DFT results

DFT-HSE06 predicts that Sn2IrRhNb2 in Pm has a computed direct gap Eg^dir of 1.27 eV, a computed band gap in the presence of spin-orbit coupling of 1.22 eV and a computed minimum direct band gap with spin-orbit coupling of 1.25 eV.
r²SCAN+rVV10 shifted to the HSE06 gap gives BiNdNa2Te4 in P2/m (remark: 4f levels left out) a computed absorption edge offset above Eg of 0.28 eV, a direct optical absorption onset E_onset at 10 μm⁻¹ of 2.52 eV, a linear absorption coefficient (direct transitions, 589 nm) of 0.74 per μm and a theoretical maximum power conversion efficiency of a 0.5 μm thick solar cell from direct absorption of 17.0 %.
r²SCAN with spin–orbit coupling gives V4OF11 in P1 a total spin magnetisation (μ₀M_spin) of 0.41 T.
r²SCAN+rVV10 shifted to the HSE06 gap predicts that K6PdAs2 in R-3m has a n∞ of 2.71, an electronic dielectric constant of 7.36, a real refractive index (589 nm) of 2.35, a Δn (long-wavelength limit) of 0.641, a 589 nm birefringence of 0.201 and a direct optical absorption onset E_onset at 1 μm⁻¹ of 0.92 eV.
DFT-r2SCAN predicts that InRhGd in P-62m has a L* value of 76, an a* value of 2, a CIELAB yellow-blue coordinate b* of -2 and a CIELAB chroma C* of 2.
r²SCAN with spin–orbit coupling gives Sr2BiInO6 in P21/c an intrinsic Seebeck coefficient along the direction of highest electrical conductivity at 900 K of -726 μV/K and a zero-doping Seebeck coefficient at 900 K in the third most conductive principal direction of -686 μV/K.
MACE-MPA-0 (machine-learned potential) gives the (010) surface of V2AlTiC4 in C2/m (7.4 Å thick film) a γ_surf of 2.31 J m⁻².
DFT-r2SCAN predicts that BaCuScSeS2 in Cmcm has a cv at 298 K of 0.362 J/(g K).
r²SCAN+rVV10 predicts that C20H12N2O2 in P-1 has a minimum H–N interatomic distance of 1.02 Å, a minimum C–H interatomic distance of 1.08 Å, a minimum C–O interatomic distance of 1.25 Å, a minimum C–N interatomic distance of 1.36 Å and a distance between nearest carbon atoms of 1.37 Å.
DFT-r2SCAN gives PuRbCO5 in P63/mmc a maximum spin magnetic moment on a single atom of 2.427 μ_B.
DFT-HSE06 predicts that SrC2 in C2/m has a mean separation ⟨d⟩ between strontium and its 9 closest neighbors of 2.907 Å.
DFT-r2SCAN gives the (11-20) surface of V2TiC2 in R-3m (8.8 Å thick film) a workfunction of 3.49 eV.
r²SCAN with HSE06 band edges predicts that a Li dopant on a Zn site in ZnSr2O3 in Pnma has a zero-phonon energy for electron capture at a centre of charge 0 of 3.30 eV, a lattice reorganization energy λ (e⁻ capture, initial q = 0) of 0.97 eV, an avg. phonon energy (e⁻ capture at q = 0) of 46 meV, a lower-bound estimate of the Huang–Rhys parameter S for electron trapping in charge state 0 of 21.0, a classical activation energy for non-radiative electron capture by a centre of charge 0 of 1.40 eV and an Eem (radiative e⁻ capture, initial charge 0) of 2.33 eV.
DSH gives α-Mg2C3 (biaxially strained by -1.2% in the (001) plane) a computed smallest direct gap of 4.248 eV.
DFT-r2SCAN predicts that PdMnNb2 in P4/mmm has a largest magnetic moment from the spin density integrated over an atomic sphere of 3.50 μ_B.
DFT-r2SCAN gives KIBr in C2/m (remark: doubtful) an orientationally averaged effective hole mass (harmonic average) of 2.088 m₀.
DFT-r2SCAN predicts that Nb4NiSe8 in P63/mmc has an average partial charge on nickel by Bader partitioning of 0.66 e, an average partial charge on niobium by Bader partitioning of 1.43 e and an average partial charge on selenium by Bader partitioning of -0.80 e.
DFT-r2SCAN predicts that γ-Ca2SiO4 in Pnma (T/K = 300) has a 50% thermal conductivity accumulation frequency of 83 1/cm and a 90% thermal conductivity accumulation frequency of 192 1/cm.
r²SCAN+U+rVV10 predicts that RbMnNpBr6 in P-31c has a formation energy relative to the convex hull of 61 meV/atom, a mass density of 4.34 g/cm³ and a formation energy per atom including spin-orbit coupling of -1.656 eV atom⁻¹.
DFT-r2SCAN gives K2UOs3O12 in C2 a U-6d N(EF) per eV per U atom of 0.046, a U-5f N(EF) per eV per U atom of 0.34, an Os-5d N(EF) per eV per Os atom of 1.07 and an O-2p N(EF) per eV per O atom of 0.22.
DFT-HSE06 predicts that AlNdCaO4 in Cmcm (remark: 4f levels left out) has a computed direct gap Eg^dir of 4.69 eV.
r²SCAN with the coupling to phonons predicts that Nb4C3 in C2/m (spin-orbit: if heavy) has a linear specific heat coefficient γel (r2SCAN, incl. any SOC correction) of 9.46 mJ/(mol K²).
DFT-r2SCAN gives Ni2CoSc4 in I4/mmm (spin polarisation off) a volume per atom of 16.9 Å³ per atom.
PBEsol+D3(BJ) gives a nanosheet of Sn2GeSe6 (under an in-plane biaxial strain of -0.5%) a VBM depth below vacuum of 5.64 eV.